According to r2SCAN+rVV10, Ba2CaAu3Bi4 [No. 115] has a nearest neighbours (Au–Bi) of 2.79 Å, a nearest neighbours (Ca–Bi) of 3.06 Å and a nearest neighbours (Ba–Au) of 3.73 Å.